First-principles data

IrNi5 in Cmmm
functional: BEEF-vdW
total magnetic moment per atom: 0.63 μB per atom

AsBaBiCdSr in Cmc2$_{1}$, #36
functional: r2SCAN+rVV10
mean atomic volume: 33.5 Å³/atom

AgAuSe in P2$_{1}$, #4, T/K = 300
functional: r2SCAN+rVV10
lattice heat conductivity: 0.70 W m-1 K-1
lattice thermal conductivity κ$_{l}$ in the absence of isotopic disorder: 0.70 W m-1 K-1
lattice thermal conductivity of a polycrystal with 100 nm grains: 0.62 W m-1 K-1
thermal diffusivity of the lattice: 0.39 mm²/s
volumetric heat capacity at constant volume: 1.78 MJ/(m³ K)
heat-capacity-weighted phonon–phonon linewidth in per cent of frequency: 6.8

AlAuTi in F-43m, #216, Ti-site Sc, substitution level 1/8
functional: optB88-vdW
remark: doubtful
total spin magnetic moment of the cell: 0.001 μB
largest single-site spin moment (m$_{max}$): 0.000 μB

In$_{6}$ScZr in P4/mmm, #123
functional: r²SCAN
remark: metallic, and in good metals electrons carry most of the heat
electronic thermal conductivity from the Wiedemann–Franz law at room temperature: 40 W m-1 K-1
K/μ: 3.33
longitudinal elastic wave velocity (v$_{l}$): 3.66 km s⁻¹
transverse speed of sound: 1.69 km s⁻¹
mean sound speed: 1.91 km s⁻¹
Debye characteristic temperature: 201 K
lower limit of lattice thermal conductivity: 0.49 W m-1 K-1

a-O-La (40 at.% La, balance O), La-site Ir, mean across sites
functional: r²SCAN
remark: the same calculation in HSE06 failed its lab check; a learned potential made the glass
transition level ε(+2/+1) measured from the VBM: 1.28 eV
transition level ε(+1/0) measured from the VBM: 1.41 eV
transition level ε(0/-1) measured from the VBM: 1.78 eV
transition level ε(-1/-2) measured from the VBM: 2.52 eV
transition level ε(+2/0) measured from the VBM: 1.34 eV

MgScNO in Pmma
functional: r2SCAN+D3(BJ)-ATM
lowest q = 0 optical phonon frequency ν$_{opt}$ (minus sign if imaginary): 131.0 1/cm
average electronic part of the relative permittivity: 4.597
n$_{∞}$ (orientational average): 2.144

CuO$_{6}$Y$_{3}$ in P-1, #2, O interstitial
functional: r2SCAN with HSE06 band edges
remark: further charges may be stable
ZPL (h⁺ capture at q = -1): 1.77 eV
reorganization energy for hole capture by the q = -1 defect: 1.45 eV

Ba$_{4}$HfO$_{12}$Ru$_{3}$ in R-3m, #166
functional: r²SCAN
total magnetic moment per atom: 0.00 μB per atom

CrRh2Te4 in C2/m
functional: r²SCAN
remark: without LO-TO splitting
highest Γ-point phonon frequency: 209 1/cm

Pt$_{2}$PuSi$_{2}$ in P4/nmm, #129, under biaxial strain of +0.5% in the (001) plane
functional: r²SCAN
remark: not the ground state
mean atomic volume: 17.6 Å³/atom

HfMnNi$_{6}$ in P4/mmm, #123
functional: r²SCAN
ρ × λ (worst axis): 29.2 ×10⁻¹⁶ Ω m²
transport spin polarization: 33 %

face-centered cubic Au(110) with a rutile-type RuO$_{2}$(110) overlayer, lattice match 3
functional: r2SCAN+rVV10
separation work: 1.38 J m⁻²
closest atomic contact across the interface: 2.03 angstrom
work function difference (RuO$_{2}$ minus Au): 0.518 eV

Ca3MoO6 in C2/m, electrons
functional: HSE06+SOC
maximum PF/τ at room temperature with a Seebeck coefficient of at least 100 μV/K in magnitude: 14 ×10¹⁰ W/(m K² s)

Sn3GeO8 in Immm, N on O's site, site 4h at 0 0.2 0.5, in the growth that favours it most
functional: r2SCAN with HSE06 band edges
ΔH$_{f}$ (E$_{F}$ = E$_{VBM}$ + E$_{g}$/2): 2.63 eV

C$_{21}$H$_{18}$O$_{7}$ in P1, #1
functional: r2SCAN+rVV10
C$_{44}$: 7.7 GPa
C$_{55}$: 5.9 GPa
C$_{66}$: 4.2 GPa
C$_{14}$: 0.3 GPa
C$_{15}$: -0.3 GPa
C$_{16}$: -1.1 GPa

As$_{2}$Ru$_{3}$Ti$_{2}$ in R3m, #160
functional: r²SCAN
calculated volume deformation potential of the minimum direct band gap: -5.61 eV
bulk modulus of elasticity: 208 GPa

P-3m1 NiTe2(0001) on I-42d ZnCN2(110)
functional: r2SCAN+rVV10
closest atomic contact across the interface: 2.85 angstrom
interfacial dipole: -0.850 eV

InMgPt$_{2}$ in P4/mmm, #123
functional: PET-OMat-S (machine-learned potential)
G$_{Hill}$: 50.98 GPa
VRH Young's modulus: 135.8 GPa
elastic constant C$_{11}$: 184.1 GPa
elastic constant C$_{12}$: 94.11 GPa
elastic constant C$_{13}$: 117.1 GPa
elastic constant C$_{33}$: 188.6 GPa

Mn8CoNi3Al4 in P-43m
functional: SOGGA
remark: doubtful
density of states within about 0.4 eV of the Fermi energy: 0.835 states/eV per atom
spin polarization ratio near the Fermi energy: -1.75 %
largest single-site spin moment (m$_{max}$): 2.639 μB

In$_{6}$Ni$_{6}$Sr in Immm, #71
functional: r²SCAN
Ni 3d electron count per atom (filled states): 8.9
centroid of the occupied Ni 3d PDOS (E$_{F}$ = 0): -1.65 eV
In 5s electron count per atom (filled states): 1.2
centroid of the occupied In 5s PDOS (E$_{F}$ = 0): -5.76 eV
In 5p electron count per atom (filled states): 2.3
centroid of the occupied In 5p PDOS (E$_{F}$ = 0): -3.39 eV

LiTlCdTe2 in C2/m
functional: r2SCAN+rVV10
electron effective mass along the b axis: 0.17 m_0
m$_{e}$* (7° from a*): 0.52 m_0
m$_{e}$* at 7° from c: 1.1 m_0

monolayer MoSe2 on Re(0001)
functional: r2SCAN+rVV10 with HSE06 band edges
remark: this method failed a lab check: a barrier's change between two contacts, against spectra
E$_{c}$ − E$_{F}$ at the interface: 0.675 eV
E$_{F}$ − E$_{v}$ at the interface: 1.13 eV

FeSbSe in P2$_{1}$/c, #14, Se-site Cl
functional: r2SCAN with HSE06 band edges
transition level ε(+1/0) measured from the VBM: 0.59 eV
transition level ε(+1/0) measured down from the CBM: 0.58 eV

ClGe$_{2}$La$_{3}$ in Immm, #71
functional: r²SCAN
wavelength at the reflectance minimum: 630 nm
dip reflectivity R$_{dip}$: 34 %

Ga$_{4}$P$_{4}$SZn in R3m, #160, temperature: 300
functional: r2SCAN+rVV10
lattice thermal conductivity along the most conductive direction at room temperature (BTE, r2SCAN): 42.89 W m-1 K-1
directionally averaged lattice thermal conductivity κ$_{l}$ at room temperature for a monoisotopic composition (Peierls–Boltzmann equation, r2SCAN): 42.58 W m-1 K-1
four-phonon contribution to the total scattering rate of heat-carrying phonons at room temperature (BTE, r2SCAN): 12.5 %
phonon mean-free-path at a normalised accumulated thermal conductivity of 0.5 at room temperature (Peierls–Boltzmann equation, r²SCAN): 566.9 nm
lattice thermal conductivity κ$_{a}$ at room temperature from r2SCAN BTE calculations: 42.89 W m-1 K-1
κ$_{lat}$,b (300 K, BTE, r2SCAN): 42.89 W m-1 K-1

Ir3Al in I4/mcm, +1% biaxial strain in the (001) plane
functional: PET-MAD-S 1.6 (machine-learned potential)
mean atomic volume: 14.1 Å³/atom

Pb2Sn2Se2STe in Cm, +3% biaxial strain in the (001) plane
functional: HSE06
calculated bandgap: 0.55 eV

InS in Pnnm
functional: TASK
calculated TASK band gap indirectness (E$_{dir}$ − E$_{g}$): 0.30 eV

MnNi6Zn in P4/mmm
functional: PBEsol+DMFT at 600 K with a fixed double counting, paramagnetic
DMFT gap in the paramagnetic phase: 0.0 eV
largest instantaneous local magnetic moment along one axis from DMFT: 3.56 μB
maximum single-axis long-lived local moment of the paramagnetic phase from DMFT: 3.34 μB

lithium hexachloroniobate in R-3, #148, Nb-site W
functional: r2SCAN+rVV10 with HSE06 band edges
remark: The perfect crystal gains by a distortion that a defect or a carrier set off in another calculation, so it is probably unstable at 0 K, and these numbers are for the undistorted form
transition level ε(+1/0) measured from the VBM: 2.08 eV
transition level ε(+1/0) measured down from the CBM: 1.04 eV
transition level ε(0/-1) measured from the VBM: 2.84 eV
transition level ε(0/-1) measured down from the CBM: 0.29 eV

AsHSrZn in P4/nmm, #129
functional: r²SCAN
H 1s electron count per atom (filled states): 1.6
DOS-weighted average of E − E$_{VBM}$ over occupied H 1s states: -2.70 eV